{"formula": "Na2SrPbI6", "sg": "#146", "xc": "PBEsol", "volume of the conventional unit cell (hexagonal axes, 30 atoms) [Å³]": 1218, "volume per atom [Å³]": 40.60}
{"formula": "NbW3Si3Ge", "sg": "Pmm2", "xc": "PET-MAD-S 1.6 (machine-learned potential)", "conventional cell volume [Å³]": 120.2, "number of atoms in the cell": 8}
{"formula": "Y4Te5S", "sg": "#12", "xc": "r2SCAN+rVV10", "volume of the unit cell [Å³]": 648.8, "number of formula units Z": 2}
{"formula": "Li2TeI6", "sg": "#148", "xc": "r2SCAN+rVV10", "cell volume (hexagonal axes) [Å³]": 938.8, "number of atoms in the cell": 27, "volume per atom [Å³]": 34.77}
{"formula": "MgHgZnSe3", "sg": "P3m1", "xc": "SevenNet-l3i5 (machine-learned potential)", "volume of the unit cell [Å³]": 129.9, "number of formula units Z": 1}
{"formula": "Ru2GeSi", "sg": "P4/mmm", "xc": "SevenNet-l3i5 (machine-learned potential)", "cell volume V [Å³]": 53.16, "number of formula units Z": 1}
{"formula": "Co2PdSi6", "sg": "P-3m1", "xc": "PBEsol", "cell volume V [Å³]": 121.3, "number of atoms in the cell": 9}
{"formula": "WPt3", "sg": "#59", "xc": "r²SCAN", "unit cell volume (8 atoms) [Å³]": 121.8}
{"formula": "Zr9C8", "sg": "#162", "xc": "r²SCAN", "conventional cell volume [Å³]": 236.5, "number of formula units Z": 1}
{"formula": "MnSTe", "sg": "#216", "xc": "PET-OMat-S (machine-learned potential)", "unit cell volume (Z = 16) [Å³]": 929.5, "volume per atom [Å³]": 19.36}
{"formula": "PbHfO3 (lead hafnate)", "sg": "#160", "xc": "WC", "unit cell volume (hexagonal axes) [Å³]": 214.1, "number of formula units Z": 3, "volume per atom [Å³]": 14.27}
{"formula": "DyTi2Ga4", "sg": "#139", "xc": "PET-OMat-S (machine-learned potential)", "volume of the conventional unit cell [Å³]": 249.6, "number of formula units Z": 2}
{"formula": "rutile lead dioxide", "xc": "WC", "cell volume [Å³]": 88.60, "number of formula units Z": 2}
{"formula": "Mg14AlSb", "sg": "Amm2", "xc": "r²SCAN", "volume of the unit cell [Å³]": 711.7, "number of formula units Z": 2, "volume per atom [Å³]": 22.24}
{"formula": "BiB2O4Br", "sg": "#2", "xc": "r²SCAN", "volume of the unit cell (Z = 2) [Å³]": 235.7}
{"formula": "In3Ga2As4Sb", "sg": "R3m", "xc": "rVV10", "cell volume (hexagonal axes) [Å³]": 874.3, "number of formula units Z": 3}
{"formula": "NbMoRuNi", "sg": "#2", "xc": "r2SCAN+rVV10", "cell volume V [Å³]": 56.55, "number of atoms in the cell": 4}
{"formula": "ThMn4Al8", "sg": "#139", "xc": "r²SCAN", "unit cell volume [Å³]": 415.7, "number of atoms in the cell": 26}
{"formula": "cubic double perovskite Sr2AlSbO6", "xc": "PBE", "unit cell volume (40 atoms) [Å³]": 487.1}
{"formula": "α-silver metavanadate", "xc": "MACE-MPA-0 (machine-learned potential)", "unit cell volume [Å³]": 646.7, "number of atoms in the cell": 40, "volume per atom [Å³]": 16.17}
{"formula": "TiNbMoCu", "sg": "#216", "xc": "optB88-vdW", "unit cell volume (Z = 4) [Å³]": 252.0}
{"formula": "YSBr", "sg": "Pmmn", "xc": "rev-vdW-DF2", "cell volume (Z = 2) [Å³]": 176.2}
{"formula": "Ho2SbO2", "sg": "#139", "xc": "MACE-MPA-0 (machine-learned potential)", "unit-cell volume (Z = 2) [Å³]": 191.8}
{"formula": "TiRhCoCd", "sg": "#216", "xc": "HSE06", "unit-cell volume [Å³]": 229.2, "number of formula units Z": 4}
{"formula": "Sn2GeSe6", "sg": "#148", "xc": "optPBE-vdW", "cell volume (hexagonal axes, 27 atoms) [Å³]": 718.5, "volume per atom [Å³]": 26.61}
{"formula": "CSi4", "sg": "#12", "xc": "PBEsol", "volume of the conventional unit cell (Z = 4) [Å³]": 310.4}
{"formula": "Mn3CrTe6", "sg": "#163", "xc": "r²SCAN", "unit cell volume [Å³]": 526.6, "number of atoms in the cell": 20, "volume per atom [Å³]": 26.33}
{"formula": "SrCuSb", "sg": "P63/mmc", "xc": "PBEsol", "unit cell volume (6 atoms) [Å³]": 151.6}
{"formula": "C19H16N4S", "sg": "#2", "xc": "r2SCAN+rVV10", "volume of the unit cell [Å³]": 763.2, "number of formula units Z": 2}
{"formula": "In2Al2PSb3", "sg": "P-4m2", "xc": "r²SCAN", "unit cell volume [Å³]": 238.5, "number of formula units Z": 1, "volume per atom [Å³]": 29.82}
{"formula": "Ti3NiSi4", "sg": "#6", "xc": "r²SCAN", "volume of the unit cell (Z = 1) [Å³]": 112.7}
{"formula": "MgNi2P2", "sg": "#139", "xc": "r²SCAN", "unit cell volume [Å³]": 131.0, "number of atoms in the cell": 10}